Calculated properties

DFT-r2SCAN run on LaMg2Pt (#63) finished: lanthanum electric field gradient (V_zz) = 7.72 ×10²¹ V/m², magnitude of C_Q(La) = 38.5 MHz, highest-frequency La NQR line = 8.19 MHz, magnesium electric field gradient (V_zz) = -0.78 ×10²¹ V/m², η of the EFG at Mg = 0.73
DFT-r2SCAN run on Ca2Si3 (#63) finished: Bader volume averaged over Ca sites = 14.6 Å³, Bader volume averaged over Si sites = 26.6 Å³
r2SCAN+U run on TiVO4 (I41md) finished: calculated density = 4.45 g/cc, formation energy ΔE_cp relative to the most competing phases = 21 meV atom⁻¹
DFT-r2SCAN run on Ni2GaS3 (13-3) (#9) finished: specific surface energy = 0.60 J/m²
r2SCAN with HSE06 band edges run on Ir2S3 (iridium(III) sulfide) (#60), F(S), 4c site at fractional coordinates (0, 0.55, 0.25), growth optimized for forming this defect (remark: further charges may be stable) finished: formation energy at the VBM for charge state +1 = 0.15 eV, formation energy at the VBM for charge state -1 = 3.02 eV
r2SCAN+rVV10 run on K2AgVS4 (#70) finished: calculated density = 2.99 g/cc
DFT-HSE06 run on Ag5PO4F2 (#38), uniaxial strain ∥ [100]: +1.5% finished: volume per atom = 14.6 Å³ per atom
r2SCAN+rVV10 run on C16H17NO2S (P21) finished: magnitude of C_Q(S) = 5.99 MHz, highest-frequency S NQR line = 3.04 MHz
DFT-r2SCAN run on Tc4N (#12) finished: total magnetic moment per atom = 0.00 μB/atom
DFT-r2SCAN run on Y6SnP3S2 (#12) finished: volume per atom = 23.6 Å³ per atom
DFT-r2SCAN run on Ag3Au3Ga2 (Cmcm) finished: interband contribution to ε_2 at 0.5 eV = 132, interband contribution to ε_2 at 0.75 eV = 92, interband contribution to ε_2 at 1 eV = 65, interband contribution to ε_2 at 1.25 eV = 39, interband contribution to ε_2 at 1.5 eV = 24, interband contribution to ε_2 at 2 eV = 10
DFT-r2SCAN run on BaNd2Mo4O16 (#15) finished: elastic stiffness constant C11 = 95.4 GPa, elastic stiffness constant C12 = 40.2 GPa, elastic stiffness constant C13 = 22.7 GPa, elastic stiffness constant C22 = 122 GPa, elastic stiffness constant C23 = 37.3 GPa, elastic stiffness constant C33 = 68.9 GPa
DFT-r2SCAN run on TaO(AsO4) (#85), 300 K finished: cubic force at classical thermal amplitudes (% of harmonic) = 14, percent of heat-carrying phonon scattering due to four-phonon processes = 5, percent of lattice heat conduction due to interband phonon tunneling = 3
r2SCAN+U shifted to the HSE06 gap run on K2NaCrO4 (I-4) finished: n(0) = 1.72, high-frequency relative permittivity = 2.94, 589 nm refractive index = 1.75, optical anisotropy Δn in the long-wavelength limit = 0.014, Δn at 589 nm = 0.008, direct optical absorption onset E_onset at 1 μm⁻¹ = 2.67 eV
MS1 run on Al4Zr2C5 (#166), Au(Zr), 1 of 8 replaced (remark: doubtful: it includes the strain energy of another functional's geometry) finished: substitution energy E_sub = 6.73 eV
r2SCAN+rVV10 run on KGdS2 (#166) finished: ΔE_hull = 0.0 meV atom⁻¹, cohesive energy of the solid = 5.00 eV/atom, calculated density = 4.15 g/cc
DFT-r2SCAN run on CaCoN (P42/mmc) finished: thermal-conductivity-weighted median phonon mean free path at 300 K from r2SCAN BTE calculations = 25.7 nm, four-phonon scattering fraction for heat-carrying modes at 300 K from the Boltzmann transport equation with r2SCAN = 5.6 %
r2SCAN+SOC run on CuTlTe2 (I-42d) finished: near-Fermi-level density of states (DOS, window half-width ≈ 0.2 eV) = 0.087 states/eV per atom
r2SCAN+rVV10 run on C14H16N2O6Zn (#2) finished: H–O nearest-neighbor distance = 0.98 Å, H–C nearest-neighbor distance = 1.08 Å, C–O nearest-neighbor distance = 1.24 Å, N–C nearest-neighbor distance = 1.33 Å, nearest-neighbour spacing d(C–C) = 1.39 Å, N–Zn nearest-neighbor distance = 2.10 Å
DFT (LDA) run on Bi2SbS (R-3m) finished: near-Fermi-level density of states (DOS, window half-width ≈ 0.2 eV) = 0.498 states/eV per atom, mean Fermi velocity ⟨v_F⟩ = 10.07 10⁵ m/s
DFT-HSE06 run on delafossite AgAlO2 (R-3m), Al vacancy finished: (2-/3-) charge transition level above the VBM = 1.19 eV, (2-/3-) charge transition level below the CBM = 1.62 eV
DFT-r2SCAN run on LiCa3RuO6 (R-3c), at 300 K finished: lattice thermal conductivity κ_L in the a direction = 3.0 W/mK, κ_L,b = 3.0 W/mK, lattice thermal conductivity along [001] = 3.9 W/mK
DFT-r2SCAN run on PtTi3Te6 (R-3) finished: 5d-projected local density of states at the Fermi level per eV per platinum atom = 0.38, 3d-projected local density of states at the Fermi level per eV per titanium atom = 0.98, 5s-projected local density of states at the Fermi level per eV per tellurium atom = 0.020, 5p-projected local density of states at the Fermi level per eV per tellurium atom = 0.20
DFT-r2SCAN run on RbDy2CuSeS3 (#63) finished: heat of formation = -1.88 eV/atom
DFT-r2SCAN run on Y6Co2Pt (#71) finished: D(E_F) = 0.81 per eV per atom
r2SCAN+U+rVV10 run on MoSe2Cl12 (Fdd2) finished: total magnetic moment per atom = 0.13 μB/atom
DFT-r2SCAN run on K3Na2TlF9 (#164) finished: per-atom electron population of the occupied K(3p) states = 6.0, centre of gravity of the occupied K 3p states with respect to the Fermi energy = -10.06 eV, per-atom electron population of the occupied Tl(6s) states = 0.6, centre of gravity of the occupied Tl 6s states with respect to the Fermi energy = -4.45 eV, per-atom electron population of the occupied Tl(6p) states = 0.5, centre of gravity of the occupied Tl 6p states with respect to the Fermi energy = -2.23 eV
r2SCAN+rVV10 run on K4Tl2S5 (P-1) finished: mean net atomic charge of K from Bader analysis = 0.82 e, mean net atomic charge of Tl from Bader analysis = 0.87 e, mean net atomic charge of S from Bader analysis = -1.01 e
DFT-HSE06 run on SrLaMgTaO6 (#7) finished: computed smallest direct gap = 5.89 eV, computed SOC-corrected band gap = 5.83 eV, calculated density = 6.91 g/cc, formation energy ΔE_cp relative to the most competing phases = -5 meV atom⁻¹
r2SCAN+rVV10 run on C2H2Cu3I2N3 (#13) finished: valence-band separation E_v1 − E_v2 = 0.00 eV
DFT-HSE06 run on ZrSiO4 (I41/amd), vacancy of Si next to interstitial H finished: metastable (1-/2-) charge transition level above the VBM = 2.27 eV, metastable (1-/2-) charge transition level below the CBM = 4.18 eV, metastable (2-/3-) charge transition level above the VBM = 2.40 eV, metastable (2-/3-) charge transition level below the CBM = 4.05 eV
DFT-r2SCAN run on K2AgF4 (P21/c), (11-1) surface, ending in KF over F, F, KF and 2 Ag finished: specific surface energy = 0.27 J/m²